DFT results

[r²SCAN+U and HSE06] PdFe2MgO6 (#146) (remark: signs depend on the cell's orientation): piezoelectric stress constant (e11) = -0.21 C/m2, piezoelectric stress constant (e14) = -0.03 C/m2, piezoelectric stress constant (e15) = 0.00 C/m2, piezoelectric stress constant (e22) = 0.02 C/m2, piezoelectric stress constant (e31) = -0.27 C/m2, piezoelectric stress constant (e33) = 0.29 C/m2
[r²SCAN+U and HSE06] GaCo5S8 (#216) (remark: signs depend on the cell's orientation): piezoelectric stress constant (e14) = -0.18 C/m2
[r2SCAN meta-GGA] Zn7MgO8 (#156) (remark: signs depend on the cell's orientation): piezoelectric stress constant (e15) = -0.49 C/m2, piezoelectric stress constant (e22) = 0.01 C/m2, piezoelectric stress constant (e31) = -0.64 C/m2, piezoelectric stress constant (e33) = 1.31 C/m2
[r2SCAN meta-GGA] BaGeB2S6 (#1) (remark: signs depend on the cell's orientation): piezoelectric stress constant (e21) = -0.07 C/m2, piezoelectric stress constant (e22) = 0.19 C/m2, piezoelectric stress constant (e23) = 0.04 C/m2, piezoelectric stress constant (e24) = -0.07 C/m2, piezoelectric stress constant (e25) = -0.03 C/m2, piezoelectric stress constant (e26) = 0.29 C/m2
[r2SCAN meta-GGA] ZnBaTe2O7 (#40) (remark: signs depend on the cell's orientation): piezoelectric stress constant (e15) = -0.04 C/m2, piezoelectric stress constant (e24) = -0.10 C/m2, piezoelectric stress constant (e31) = -0.35 C/m2, piezoelectric stress constant (e32) = -0.05 C/m2, piezoelectric stress constant (e33) = 0.56 C/m2
[r2SCAN meta-GGA] TiAlCa2Si2O9F (#1) (remark: signs depend on the cell's orientation): piezoelectric stress constant (e21) = 0.00 C/m2, piezoelectric stress constant (e22) = -0.06 C/m2, piezoelectric stress constant (e23) = -0.02 C/m2, piezoelectric stress constant (e24) = -0.07 C/m2, piezoelectric stress constant (e25) = -0.02 C/m2, piezoelectric stress constant (e26) = 0.06 C/m2
[r²SCAN and PBEsol+U] MnZn2Se3 (#9) (remark: signs depend on the cell's orientation): piezoelectric stress constant (e11) = -0.03 C/m2, piezoelectric stress constant (e12) = 0.04 C/m2, piezoelectric stress constant (e13) = -0.01 C/m2, piezoelectric stress constant (e15) = -0.01 C/m2, piezoelectric stress constant (e24) = 0.00 C/m2, piezoelectric stress constant (e26) = 0.03 C/m2
[r²SCAN+U and HSE06] CaV2O10P2 (#43) (remark: signs depend on the cell's orientation): piezoelectric stress constant (e15) = -0.56 C/m2, piezoelectric stress constant (e24) = -0.07 C/m2, piezoelectric stress constant (e31) = -0.69 C/m2, piezoelectric stress constant (e32) = 0.02 C/m2, piezoelectric stress constant (e33) = -0.27 C/m2
[r²SCAN+U and HSE06] GaFeMn2O6 (#1) (remark: signs depend on the cell's orientation): piezoelectric stress constant (e31) = -0.76 C/m2, piezoelectric stress constant (e32) = -0.58 C/m2, piezoelectric stress constant (e33) = -0.35 C/m2, piezoelectric stress constant (e34) = 0.45 C/m2, piezoelectric stress constant (e35) = -0.06 C/m2, piezoelectric stress constant (e36) = 0.05 C/m2
[r2SCAN meta-GGA] MgBiO2F (#99) (remark: signs depend on the cell's orientation): piezoelectric stress constant (e15) = 1.13 C/m2, piezoelectric stress constant (e31) = 0.09 C/m2, piezoelectric stress constant (e33) = 1.01 C/m2
[r²SCAN+rVV10 and r²SCAN] Al2Te3 (Cc) (remark: signs depend on the cell's orientation): piezoelectric stress constant (e31) = -0.05 C/m2, piezoelectric stress constant (e32) = -0.04 C/m2, piezoelectric stress constant (e33) = -0.03 C/m2, piezoelectric stress constant (e35) = 0.00 C/m2
[r2SCAN meta-GGA] Ag2La2O2TeS (#99) (remark: signs depend on the cell's orientation): piezoelectric stress constant (e15) = 0.27 C/m2, piezoelectric stress constant (e31) = 0.05 C/m2, piezoelectric stress constant (e33) = 0.15 C/m2